First-principles data

HSE06 with spin–orbit coupling gives MgBeSn2As4 in I-4 a undoped Seebeck coefficient (a, 600 K) of -486 μV/K, a undoped Seebeck coefficient (a, 900 K) of -312 μV/K and a undoped Seebeck coefficient (c, 900 K) of 2 μV/K.

HSE06 with spin–orbit coupling predicts that LuIrSi in Pnma has a undoped Seebeck coefficient (300 K) of -8 μV/K, a undoped Seebeck coefficient (600 K) of -12 μV/K and a undoped Seebeck coefficient (900 K) of -13 μV/K.

HSE06 with spin–orbit coupling predicts that the Sr-Bi compound Sr2Bi3 in Pnna has a undoped Seebeck coefficient (300 K) of -6 μV/K, a undoped Seebeck coefficient (600 K) of -11 μV/K and a undoped Seebeck coefficient (900 K) of -14 μV/K.

r2SCAN with spin–orbit coupling gives As2TeSe2 in C2/m (remark: The undoped crystal's own electrons and holes change the coefficient by 10 μV/K or more up to 10¹⁸ per cm³ at 600 K and up to 10¹⁹ at 900 K, and the second set's often at heavier doping and lower temperature too. Those values, of which some even have their sign reversed, hang on the gap, and on giving electrons and holes the same relaxation time. r2SCAN usually makes a gap too narrow. HSE06 gives these bands a gap of 0.91 eV) a undoped Seebeck coefficient (best conducting, 600 K) of -522 μV/K, a undoped Seebeck coefficient (best conducting, 900 K) of -369 μV/K, a undoped Seebeck coefficient (second, 600 K) of -271 μV/K, a undoped Seebeck coefficient (second, 900 K) of -227 μV/K and a undoped Seebeck coefficient (third, 600 K) of 378 μV/K.

HSE06 with spin–orbit coupling gives Cu3TaTe3Se in R3m a undoped Seebeck coefficient (a, 900 K) of 459 μV/K and a undoped Seebeck coefficient (c, 900 K) of 322 μV/K.

r2SCAN with spin–orbit coupling gives HgAg2SiS4 in I-42m (remark: The undoped crystal's own electrons and holes change the coefficient by 10 μV/K or more up to 10¹⁹ per cm³ at 900 K, and the second set's often at heavier doping and lower temperature too. Those values hang on the gap, and on giving electrons and holes the same relaxation time. r2SCAN usually makes a gap too narrow. HSE06 gives these bands a gap of 1.53 eV) a undoped Seebeck coefficient (a, 600 K) of -402 μV/K, a undoped Seebeck coefficient (a, 900 K) of -295 μV/K, a undoped Seebeck coefficient (c, 600 K) of -682 μV/K and a undoped Seebeck coefficient (c, 900 K) of -430 μV/K.

r2SCAN with spin–orbit coupling predicts that silver aluminum tin telluride (AgAlSnTe4) in I-4 (remark: The undoped crystal's own electrons and holes change the coefficient by 10 μV/K or more up to 10¹⁹ per cm³ at 900 K, and the second set's often at heavier doping and lower temperature too. Those values hang on the gap, and on giving electrons and holes the same relaxation time. r2SCAN usually makes a gap too narrow. HSE06 gives these bands a gap of 0.96 eV) has a undoped Seebeck coefficient (300 K) of 101 μV/K, a undoped Seebeck coefficient (600 K) of -45 μV/K and a undoped Seebeck coefficient (900 K) of -54 μV/K.

HSE06 with spin–orbit coupling predicts that silver metagermanate in Cmc21 has a undoped Seebeck coefficient (a, 600 K) of -482 μV/K, a undoped Seebeck coefficient (a, 900 K) of -359 μV/K, a undoped Seebeck coefficient (b, 600 K) of -928 μV/K, a undoped Seebeck coefficient (b, 900 K) of -642 μV/K, a undoped Seebeck coefficient (c, 600 K) of -879 μV/K and a undoped Seebeck coefficient (c, 900 K) of -592 μV/K.

r2SCAN with spin–orbit coupling predicts that stannite-type InZn2CuS4 (remark: The undoped crystal's own electrons and holes change the coefficient by 10 μV/K or more up to 10¹⁸ per cm³ at 900 K, and the second set's often at heavier doping and lower temperature too. Those values hang on the gap, and on giving electrons and holes the same relaxation time. r2SCAN usually makes a gap too narrow. HSE06 gives these bands a gap of 2.04 eV) has a undoped Seebeck coefficient (900 K) of -496 μV/K.

r2SCAN with spin–orbit coupling gives příbramite (copper antimony diselenide) (remark: The undoped crystal's own electrons and holes change the coefficient by 10 μV/K or more up to 10¹⁸ per cm³ at 600 K and up to 10²⁰ at 900 K, and the second set's often at heavier doping and lower temperature too. Those values, of which some even have their sign reversed, hang on the gap, and on giving electrons and holes the same relaxation time. r2SCAN usually makes a gap too narrow) a undoped Seebeck coefficient (a, 600 K) of -443 μV/K, a undoped Seebeck coefficient (a, 900 K) of -345 μV/K, a undoped Seebeck coefficient (b, 600 K) of -418 μV/K, a undoped Seebeck coefficient (b, 900 K) of -272 μV/K, a undoped Seebeck coefficient (c, 600 K) of -288 μV/K and a undoped Seebeck coefficient (c, 900 K) of -146 μV/K.

r2SCAN with spin–orbit coupling predicts that disilver selenide in Pnma (remark: The undoped crystal's own electrons and holes change the coefficient by 10 μV/K or more up to 10¹⁹ per cm³ at 300 K, up to 10²⁰ at 600 K and up to 10²⁰ at 900 K, and the second set's often at heavier doping and lower temperature too. Those values hang on the gap, and on giving electrons and holes the same relaxation time. r2SCAN usually makes a gap too narrow. HSE06 gives these bands a gap of 0.28 eV) has a undoped Seebeck coefficient (a, 300 K) of -132 μV/K, a undoped Seebeck coefficient (a, 600 K) of -87 μV/K, a undoped Seebeck coefficient (a, 900 K) of -71 μV/K, a undoped Seebeck coefficient (b, 300 K) of 126 μV/K, a undoped Seebeck coefficient (b, 600 K) of 75 μV/K and a undoped Seebeck coefficient (b, 900 K) of 50 μV/K.

r2SCAN with spin–orbit coupling predicts that OsGe2 in C2/m (remark: The undoped crystal's own electrons and holes change the coefficient by 10 μV/K or more up to 10²⁰ per cm³ at 300 K, up to 10²⁰ at 600 K and up to 10²¹ at 900 K, and the second set's often at heavier doping and lower temperature too. Those values hang on the overlap, and on giving electrons and holes the same relaxation time. HSE06 gives these bands a gap of 0.22 eV) has a undoped Seebeck coefficient (300 K) of 39 μV/K, a undoped Seebeck coefficient (600 K) of 46 μV/K and a undoped Seebeck coefficient (900 K) of 40 μV/K.

HSE06 with spin–orbit coupling gives pyrargyrite (silver orthothioantimonite) a undoped Seebeck coefficient (900 K) of 18 μV/K.

HSE06 with spin–orbit coupling predicts that potassium copper zirconium selenide (KCuZrSe3) in Cmcm has a undoped Seebeck coefficient (600 K) of 133 μV/K and a undoped Seebeck coefficient (900 K) of 65 μV/K.

r2SCAN with spin–orbit coupling predicts that vanadium iron aluminum silicide (VFe4AlSi2) in R-3m (remark: The undoped crystal's own electrons and holes change the coefficient by 10 μV/K or more up to 10¹⁸ per cm³ at 600 K and up to 10¹⁹ at 900 K, and the second set's often at heavier doping and lower temperature too. Those values hang on the gap, and on giving electrons and holes the same relaxation time) has a undoped Seebeck coefficient (600 K) of 426 μV/K and a undoped Seebeck coefficient (900 K) of 309 μV/K.

HSE06 with spin–orbit coupling gives SnCdAg2Te3S in Cm a undoped Seebeck coefficient (best conducting, 300 K) of -113 μV/K, a undoped Seebeck coefficient (best conducting, 600 K) of -76 μV/K, a undoped Seebeck coefficient (best conducting, 900 K) of -35 μV/K, a undoped Seebeck coefficient (second, 300 K) of -670 μV/K, a undoped Seebeck coefficient (second, 600 K) of -362 μV/K and a undoped Seebeck coefficient (second, 900 K) of -258 μV/K.

r2SCAN with spin–orbit coupling predicts that gold indium sulfide (AuInS2) in P63/mmc (remark: The undoped crystal's own electrons and holes change the coefficient by 10 μV/K or more up to 10¹⁸ per cm³ at 900 K, and the second set's often at heavier doping and lower temperature too. Those values hang on the gap, and on giving electrons and holes the same relaxation time. r2SCAN usually makes a gap too narrow. HSE06 gives these bands a gap of 1.82 eV) has a undoped Seebeck coefficient (a, 900 K) of -356 μV/K and a undoped Seebeck coefficient (c, 900 K) of -257 μV/K.

r2SCAN with spin–orbit coupling gives Ag2GeS3 in Imm2 (remark: The undoped crystal's own electrons and holes change the coefficient by 10 μV/K or more up to 10¹⁹ per cm³ at 300 K, up to 10²⁰ at 600 K and up to 10²⁰ at 900 K, and the second set's often at heavier doping and lower temperature too. Those values, of which some even have their sign reversed, hang on the gap, and on giving electrons and holes the same relaxation time. r2SCAN usually makes a gap too narrow. HSE06 gives these bands a gap of 0.80 eV) a undoped Seebeck coefficient (300 K) of -191 μV/K, a undoped Seebeck coefficient (600 K) of -110 μV/K and a undoped Seebeck coefficient (900 K) of -112 μV/K.

HSE06 with spin–orbit coupling predicts that MgCu2-type Pd2Ba has a undoped Seebeck coefficient (300 K) of -29 μV/K, a undoped Seebeck coefficient (600 K) of -41 μV/K and a undoped Seebeck coefficient (900 K) of -43 μV/K.

r2SCAN with spin–orbit coupling gives ZnPd2PtO6 in Cmmm (remark: The undoped crystal's own electrons and holes change the coefficient by 10 μV/K or more up to 10²⁰ per cm³ at 300 K, up to 10²¹ at 600 K and up to 10²¹ at 900 K, and the second set's often at heavier doping and lower temperature too. Those values hang on the overlap, and on giving electrons and holes the same relaxation time. r2SCAN can close a real gap) a undoped Seebeck coefficient (c, 300 K) of 200 μV/K, a undoped Seebeck coefficient (c, 600 K) of 163 μV/K and a undoped Seebeck coefficient (c, 900 K) of 134 μV/K.

r2SCAN with spin–orbit coupling gives rhodium selenide (Rh2Se3) in Pbcn (remark: The undoped crystal's own electrons and holes change the coefficient by 10 μV/K or more up to 10²⁰ per cm³ at 300 K, up to 10²⁰ at 600 K and up to 10²¹ at 900 K, and the second set's often at heavier doping and lower temperature too. Those values, of which some even have their sign reversed, hang on the overlap, and on giving electrons and holes the same relaxation time. r2SCAN can close a real gap. HSE06 gives these bands a gap of 0.20 eV) a undoped Seebeck coefficient (a, 300 K) of -26 μV/K, a undoped Seebeck coefficient (a, 600 K) of -14 μV/K, a undoped Seebeck coefficient (a, 900 K) of 14 μV/K, a undoped Seebeck coefficient (b, 300 K) of -11 μV/K, a undoped Seebeck coefficient (b, 600 K) of -8 μV/K and a undoped Seebeck coefficient (b, 900 K) of -20 μV/K.

r2SCAN with spin–orbit coupling gives ZrS3 in Cmcm (remark: The undoped crystal's own electrons and holes change the coefficient by 10 μV/K or more up to 10¹⁸ per cm³ at 900 K, and the second set's often at heavier doping and lower temperature too. Those values hang on the gap, and on giving electrons and holes the same relaxation time. r2SCAN usually makes a gap too narrow. HSE06 gives these bands a gap of 1.82 eV) a undoped Seebeck coefficient (a, 900 K) of -426 μV/K, a undoped Seebeck coefficient (b, 900 K) of -458 μV/K and a undoped Seebeck coefficient (c, 900 K) of -304 μV/K.

r2SCAN with spin–orbit coupling gives alpha-germanium(II) sulfide a undoped Seebeck coefficient (a, 600 K) of -650 μV/K, a undoped Seebeck coefficient (a, 900 K) of -438 μV/K, a undoped Seebeck coefficient (b, 600 K) of -406 μV/K, a undoped Seebeck coefficient (b, 900 K) of -183 μV/K, a undoped Seebeck coefficient (c, 600 K) of -558 μV/K and a undoped Seebeck coefficient (c, 900 K) of -449 μV/K.

r2SCAN with spin–orbit coupling gives Bi2SeS2 in Immm (remark: The undoped crystal's own electrons and holes change the coefficient by 10 μV/K or more up to 10¹⁹ per cm³ at 600 K and up to 10²⁰ at 900 K, and the second set's often at heavier doping and lower temperature too. Those values, of which some even have their sign reversed, hang on the gap, and on giving electrons and holes the same relaxation time. r2SCAN usually makes a gap too narrow. HSE06 gives these bands a gap of 0.41 eV) a undoped Seebeck coefficient (c, 300 K) of -124 μV/K, a undoped Seebeck coefficient (c, 600 K) of -183 μV/K and a undoped Seebeck coefficient (c, 900 K) of -187 μV/K.

HSE06 with spin–orbit coupling gives Bi2OS2 in Cmc21 a undoped Seebeck coefficient (900 K) of -164 μV/K.

r2SCAN with spin–orbit coupling gives SnCd2SiAs4 in I-4 (remark: The undoped crystal's own electrons and holes change the coefficient by 10 μV/K or more up to 10¹⁸ per cm³ at 600 K and up to 10¹⁹ at 900 K, and the second set's often at heavier doping and lower temperature too. Those values hang on the gap, and on giving electrons and holes the same relaxation time. r2SCAN usually makes a gap too narrow. HSE06 gives these bands a gap of 0.89 eV) a undoped Seebeck coefficient (300 K) of -701 μV/K, a undoped Seebeck coefficient (600 K) of -335 μV/K and a undoped Seebeck coefficient (900 K) of -216 μV/K.

r2SCAN with spin–orbit coupling gives barium copper phosphide (BaCu2P4) in Fddd (remark: The undoped crystal's own electrons and holes change the coefficient by 10 μV/K or more up to 10²¹ per cm³ at 300 K, up to 10²¹ at 600 K and up to 10²¹ at 900 K, and the second set's often at heavier doping and lower temperature too. Those values, of which some even have their sign reversed, hang on the overlap, and on giving electrons and holes the same relaxation time. r2SCAN can close a real gap. HSE06 gives these bands no gap) a undoped Seebeck coefficient (300 K) of -1 μV/K, a undoped Seebeck coefficient (600 K) of 1 μV/K and a undoped Seebeck coefficient (900 K) of 1 μV/K.

HSE06 with spin–orbit coupling predicts that IrSbSe4 in C2/m has a undoped Seebeck coefficient (best conducting, 600 K) of 436 μV/K, a undoped Seebeck coefficient (best conducting, 900 K) of 263 μV/K, a undoped Seebeck coefficient (second, 600 K) of -37 μV/K, a undoped Seebeck coefficient (second, 900 K) of -172 μV/K, a undoped Seebeck coefficient (third, 600 K) of -417 μV/K and a undoped Seebeck coefficient (third, 900 K) of 59 μV/K.

r2SCAN with spin–orbit coupling gives HgAg2GeTe3Se in Cm (remark: The undoped crystal's own electrons and holes change the coefficient by 10 μV/K or more up to 10¹⁸ per cm³ at 300 K, up to 10¹⁹ at 600 K and up to 10²⁰ at 900 K, and the second set's often at heavier doping and lower temperature too. Those values, of which some even have their sign reversed, hang on the gap, and on giving electrons and holes the same relaxation time. r2SCAN usually makes a gap too narrow. HSE06 gives these bands a gap of 0.38 eV) a undoped Seebeck coefficient (best conducting, 300 K) of -21 μV/K, a undoped Seebeck coefficient (best conducting, 600 K) of -73 μV/K, a undoped Seebeck coefficient (best conducting, 900 K) of -93 μV/K, a undoped Seebeck coefficient (second, 300 K) of -42 μV/K, a undoped Seebeck coefficient (second, 600 K) of -75 μV/K and a undoped Seebeck coefficient (second, 900 K) of -130 μV/K.

r2SCAN with spin–orbit coupling gives bismuth indium sulfide (BiIn2S4) in Imma (remark: The undoped crystal's own electrons and holes change the coefficient by 10 μV/K or more up to 10²¹ per cm³ at 300 K, up to 10²¹ at 600 K and up to 10²¹ at 900 K, and the second set's often at heavier doping and lower temperature too. Those values, of which some even have their sign reversed, hang on the overlap, and on giving electrons and holes the same relaxation time. r2SCAN can close a real gap. HSE06 gives these bands no gap) a undoped Seebeck coefficient (a, 300 K) of 1 μV/K, a undoped Seebeck coefficient (a, 600 K) of 0 μV/K, a undoped Seebeck coefficient (a, 900 K) of -2 μV/K, a undoped Seebeck coefficient (b, 300 K) of -7 μV/K, a undoped Seebeck coefficient (b, 600 K) of -14 μV/K and a undoped Seebeck coefficient (b, 900 K) of -19 μV/K.

r2SCAN with spin–orbit coupling gives yttrium silver titanium sulfide (Y3Ag3TiS8) in R-3m (remark: The undoped crystal's own electrons and holes change the coefficient by 10 μV/K or more up to 10¹⁹ per cm³ at 900 K, and the second set's often at heavier doping and lower temperature too. Those values hang on the gap, and on giving electrons and holes the same relaxation time. r2SCAN usually makes a gap too narrow. HSE06 gives these bands a gap of 1.70 eV) a undoped Seebeck coefficient (600 K) of 558 μV/K and a undoped Seebeck coefficient (900 K) of 435 μV/K.

r2SCAN with spin–orbit coupling predicts that tantalum palladium selenide (Ta2PdSe6) in C2/m (remark: The undoped crystal's own electrons and holes change the coefficient by 10 μV/K or more up to 10²⁰ per cm³ at 300 K, up to 10²⁰ at 600 K and up to 10²¹ at 900 K, and the second set's often at heavier doping and lower temperature too. Those values, of which some even have their sign reversed, hang on the overlap, and on giving electrons and holes the same relaxation time. r2SCAN can close a real gap) has a undoped Seebeck coefficient (third, 300 K) of 36 μV/K and a undoped Seebeck coefficient (third, 600 K) of 20 μV/K.